Compound & Space group & Case & Theory & Remark & Result \\
\hline
K2(HCO3)F·H2O & P21/m & electrons & r²SCAN+SOC & - & Seebeck coefficient at 600 K and a carrier concentration of 1e+18 cm⁻³ -519 uV/K; Seebeck coefficient at 600 K and a carrier concentration of 1e+19 cm⁻³ -323 uV/K; Seebeck coefficient at 600 K and a carrier concentration of 1e+20 cm⁻³ -143 uV/K \\
monoclinic NbLuCa2O6 & P21/c, monoclinic & p-type carriers & r²SCAN+SOC & - & Seebeck coefficient at 600 K and a carrier concentration of 1e+18 cm⁻³ 826 uV/K; Seebeck coefficient at 600 K and a carrier concentration of 1e+19 cm⁻³ 627 uV/K; Seebeck coefficient at 600 K and a carrier concentration of 1e+20 cm⁻³ 429 uV/K; Seebeck coefficient at 600 K and a carrier concentration of 1e+21 cm⁻³ 236 uV/K \\
Ba3Cd2Sb4 & C2/m & holes & r²SCAN+SOC & The undoped crystal's own electrons and holes change the coefficient by 10 μV/K or more up to 10²⁰ per cm³ at 300 K, up to 10²⁰ at 600 K and up to 10²¹ at 900 K, and the second set's often at heavier doping and lower temperature too. Those values, of which some even have their sign reversed, hang on the overlap, and on giving electrons and holes the same relaxation time. r2SCAN can close a real gap. HSE06 gives these bands no gap & Seebeck coefficient at 600 K and a carrier concentration of 1e+18 cm⁻³ -9 uV/K; Seebeck coefficient at 600 K and a carrier concentration of 1e+19 cm⁻³ -7 uV/K; Seebeck coefficient at 600 K and a carrier concentration of 1e+20 cm⁻³ 10 uV/K; Seebeck coefficient at 600 K and a carrier concentration of 1e+21 cm⁻³ 24 uV/K \\
BaCuScSe3 & Cmcm & holes & HSE06+SOC & - & Seebeck coefficient at 600 K and a carrier concentration of 1e+18 cm⁻³ 531 uV/K; Seebeck coefficient at 600 K and a carrier concentration of 1e+19 cm⁻³ 337 uV/K; Seebeck coefficient at 600 K and a carrier concentration of 1e+20 cm⁻³ 172 uV/K; Seebeck coefficient at 600 K and a carrier concentration of 1e+21 cm⁻³ 63 uV/K \\
monoclinic YLiO2 & - & electrons as charge carriers & HSE06+SOC & - & Seebeck coefficient at 600 K and a carrier concentration of 1e+18 cm⁻³ -492 uV/K; Seebeck coefficient at 600 K and a carrier concentration of 1e+19 cm⁻³ -297 uV/K; Seebeck coefficient at 600 K and a carrier concentration of 1e+20 cm⁻³ -123 uV/K \\
BiGaZrO5 & C2/c & electrons & HSE06+SOC & - & Seebeck coefficient at 600 K and a carrier concentration of 1e+18 cm⁻³ -696 uV/K; Seebeck coefficient at 600 K and a carrier concentration of 1e+19 cm⁻³ -498 uV/K; Seebeck coefficient at 600 K and a carrier concentration of 1e+20 cm⁻³ -302 uV/K; Seebeck coefficient at 600 K and a carrier concentration of 1e+21 cm⁻³ -121 uV/K \\
cubic YRbCs2F6 & Fm-3m, cubic & electrons as charge carriers & r²SCAN+SOC & - & Seebeck coefficient at 600 K and a carrier concentration of 1e+18 cm⁻³ -490 uV/K; Seebeck coefficient at 600 K and a carrier concentration of 1e+19 cm⁻³ -294 uV/K; Seebeck coefficient at 600 K and a carrier concentration of 1e+20 cm⁻³ -121 uV/K \\
SO3 & P21/c & holes & r²SCAN+SOC & - & Seebeck coefficient at 600 K and a carrier concentration of 1e+18 cm⁻³ 783 uV/K; Seebeck coefficient at 600 K and a carrier concentration of 1e+19 cm⁻³ 584 uV/K; Seebeck coefficient at 600 K and a carrier concentration of 1e+20 cm⁻³ 387 uV/K; Seebeck coefficient at 600 K and a carrier concentration of 1e+21 cm⁻³ 197 uV/K \\
monoclinic Nb2O5 & C2, monoclinic & electrons as charge carriers & HSE06+SOC & - & Seebeck coefficient at 600 K and a carrier concentration of 1e+18 cm⁻³ -681 uV/K; Seebeck coefficient at 600 K and a carrier concentration of 1e+19 cm⁻³ -483 uV/K; Seebeck coefficient at 600 K and a carrier concentration of 1e+20 cm⁻³ -289 uV/K; Seebeck coefficient at 600 K and a carrier concentration of 1e+21 cm⁻³ -127 uV/K \\
orthorhombic RhTiAs & Pnma, orthorhombic & p-type carriers & r²SCAN+SOC & The undoped crystal's own electrons and holes change the coefficient by 10 μV/K or more up to 10²¹ per cm³ at 300 K, up to 10²¹ at 600 K and up to 10²¹ at 900 K, and the second set's often at heavier doping and lower temperature too. Those values hang on the overlap, and on giving electrons and holes the same relaxation time. r2SCAN can close a real gap. HSE06 gives these bands no gap & Seebeck coefficient at 600 K and a carrier concentration of 1e+18 cm⁻³ 16 uV/K; Seebeck coefficient at 600 K and a carrier concentration of 1e+19 cm⁻³ 17 uV/K; Seebeck coefficient at 600 K and a carrier concentration of 1e+20 cm⁻³ 25 uV/K; Seebeck coefficient at 600 K and a carrier concentration of 1e+21 cm⁻³ 66 uV/K \\
AgIn5Te8 & P-42m & holes & HSE06+SOC & - & Seebeck coefficient at 600 K and a carrier concentration of 1e+18 cm⁻³ 573 uV/K; Seebeck coefficient at 600 K and a carrier concentration of 1e+19 cm⁻³ 382 uV/K; Seebeck coefficient at 600 K and a carrier concentration of 1e+20 cm⁻³ 229 uV/K; Seebeck coefficient at 600 K and a carrier concentration of 1e+21 cm⁻³ 102 uV/K \\
α-quartz GeO2 & P3121, trigonal & electrons as charge carriers & r²SCAN+SOC & - & Seebeck coefficient at 600 K and a carrier concentration of 1e+18 cm⁻³ -471 uV/K; Seebeck coefficient at 600 K and a carrier concentration of 1e+19 cm⁻³ -277 uV/K; Seebeck coefficient at 600 K and a carrier concentration of 1e+20 cm⁻³ -109 uV/K \\
Sr2IrTaO6 & C2/m & electrons & r²SCAN+SOC & - & Seebeck coefficient at 600 K and a carrier concentration of 1e+18 cm⁻³ -677 uV/K; Seebeck coefficient at 600 K and a carrier concentration of 1e+19 cm⁻³ -479 uV/K; Seebeck coefficient at 600 K and a carrier concentration of 1e+20 cm⁻³ -283 uV/K; Seebeck coefficient at 600 K and a carrier concentration of 1e+21 cm⁻³ -104 uV/K \\
Ca2GaAlO5 & Ima2 & holes & HSE06+SOC & - & Seebeck coefficient at 600 K and a carrier concentration of 1e+18 cm⁻³ 650 uV/K; Seebeck coefficient at 600 K and a carrier concentration of 1e+19 cm⁻³ 451 uV/K; Seebeck coefficient at 600 K and a carrier concentration of 1e+20 cm⁻³ 254 uV/K; Seebeck coefficient at 600 K and a carrier concentration of 1e+21 cm⁻³ 76 uV/K \\
monoclinic Ba2GeSe4 & P21/m, monoclinic & electrons as charge carriers & HSE06+SOC & - & Seebeck coefficient at 600 K and a carrier concentration of 1e+18 cm⁻³ -563 uV/K; Seebeck coefficient at 600 K and a carrier concentration of 1e+19 cm⁻³ -367 uV/K; Seebeck coefficient at 600 K and a carrier concentration of 1e+20 cm⁻³ -190 uV/K; Seebeck coefficient at 600 K and a carrier concentration of 1e+21 cm⁻³ -48 uV/K \\
triclinic C18H26K2N2O4S4 & P-1, triclinic & p-type carriers & r²SCAN+SOC & The holes are so heavy that they may hop rather than move in bands, which the calculation assumes & Seebeck coefficient at 600 K and a carrier concentration of 1e+18 cm⁻³ 731 uV/K; Seebeck coefficient at 600 K and a carrier concentration of 1e+19 cm⁻³ 532 uV/K; Seebeck coefficient at 600 K and a carrier concentration of 1e+20 cm⁻³ 334 uV/K; Seebeck coefficient at 600 K and a carrier concentration of 1e+21 cm⁻³ 132 uV/K \\
orthorhombic Li2VO6P & Pna21, orthorhombic & p-type carriers & r²SCAN+SOC & The holes are so heavy that they may hop rather than move in bands, which the calculation assumes & Seebeck coefficient at 600 K and a carrier concentration of 1e+18 cm⁻³ 821 uV/K; Seebeck coefficient at 600 K and a carrier concentration of 1e+19 cm⁻³ 623 uV/K; Seebeck coefficient at 600 K and a carrier concentration of 1e+20 cm⁻³ 424 uV/K; Seebeck coefficient at 600 K and a carrier concentration of 1e+21 cm⁻³ 225 uV/K \\
CaRhF5 & C2/c & holes & r²SCAN+SOC & The undoped crystal's own electrons and holes change the coefficient by 10 μV/K or more up to 10¹⁹ per cm³ at 900 K, and the second set's often at heavier doping and lower temperature too. Those values, of which some even have their sign reversed, hang on the gap, and on giving electrons and holes the same relaxation time. r2SCAN usually makes a gap too narrow. HSE06 gives these bands a gap of 3.11 eV; The holes are so heavy that they may hop rather than move in bands, which the calculation assumes & Seebeck coefficient at 600 K and a carrier concentration of 1e+18 cm⁻³ 810 uV/K; Seebeck coefficient at 600 K and a carrier concentration of 1e+19 cm⁻³ 612 uV/K; Seebeck coefficient at 600 K and a carrier concentration of 1e+20 cm⁻³ 414 uV/K; Seebeck coefficient at 600 K and a carrier concentration of 1e+21 cm⁻³ 213 uV/K \\
tetragonal Ti2Ca2BaH14 & I4/mmm, tetragonal & electrons as charge carriers & HSE06+SOC & - & Seebeck coefficient at 600 K and a carrier concentration of 1e+18 cm⁻³ -572 uV/K; Seebeck coefficient at 600 K and a carrier concentration of 1e+19 cm⁻³ -375 uV/K; Seebeck coefficient at 600 K and a carrier concentration of 1e+20 cm⁻³ -188 uV/K; Seebeck coefficient at 600 K and a carrier concentration of 1e+21 cm⁻³ -56 uV/K \\
tetragonal BiLaOS2 & P4/nmm, tetragonal & p-type carriers & r²SCAN+SOC & The undoped crystal's own electrons and holes change the coefficient by 10 μV/K or more up to 10¹⁸ per cm³ at 600 K and up to 10¹⁹ at 900 K, and the second set's often at heavier doping and lower temperature too. Those values, of which some even have their sign reversed, hang on the gap, and on giving electrons and holes the same relaxation time. r2SCAN usually makes a gap too narrow. HSE06 gives these bands a gap of 0.68 eV & Seebeck coefficient at 600 K and a carrier concentration of 1e+18 cm⁻³ 175 uV/K; Seebeck coefficient at 600 K and a carrier concentration of 1e+19 cm⁻³ 356 uV/K; Seebeck coefficient at 600 K and a carrier concentration of 1e+20 cm⁻³ 172 uV/K; Seebeck coefficient at 600 K and a carrier concentration of 1e+21 cm⁻³ 65 uV/K \\
rhombohedral BiSr3NaO6 & R-3c, rhombohedral & p-type carriers & r²SCAN+SOC & - & Seebeck coefficient at 600 K and a carrier concentration of 1e+18 cm⁻³ 803 uV/K; Seebeck coefficient at 600 K and a carrier concentration of 1e+19 cm⁻³ 605 uV/K; Seebeck coefficient at 600 K and a carrier concentration of 1e+20 cm⁻³ 407 uV/K; Seebeck coefficient at 600 K and a carrier concentration of 1e+21 cm⁻³ 212 uV/K \\
LaI3 & Cmcm & holes & HSE06+SOC & - & Seebeck coefficient at 600 K and a carrier concentration of 1e+18 cm⁻³ 547 uV/K; Seebeck coefficient at 600 K and a carrier concentration of 1e+19 cm⁻³ 350 uV/K; Seebeck coefficient at 600 K and a carrier concentration of 1e+20 cm⁻³ 169 uV/K; Seebeck coefficient at 600 K and a carrier concentration of 1e+21 cm⁻³ 59 uV/K \\
cubic BAs & F-43m, cubic & electrons as charge carriers & r²SCAN+SOC & - & Seebeck coefficient at 600 K and a carrier concentration of 1e+18 cm⁻³ -607 uV/K; Seebeck coefficient at 600 K and a carrier concentration of 1e+19 cm⁻³ -409 uV/K; Seebeck coefficient at 600 K and a carrier concentration of 1e+20 cm⁻³ -219 uV/K; Seebeck coefficient at 600 K and a carrier concentration of 1e+21 cm⁻³ -77 uV/K \\
monoclinic Ag2P2O5F2 & C2/c, monoclinic & p-type carriers & r²SCAN+SOC & The holes are so heavy that they may hop rather than move in bands, which the calculation assumes & Seebeck coefficient at 600 K and a carrier concentration of 1e+18 cm⁻³ 803 uV/K; Seebeck coefficient at 600 K and a carrier concentration of 1e+19 cm⁻³ 605 uV/K; Seebeck coefficient at 600 K and a carrier concentration of 1e+20 cm⁻³ 407 uV/K; Seebeck coefficient at 600 K and a carrier concentration of 1e+21 cm⁻³ 211 uV/K \\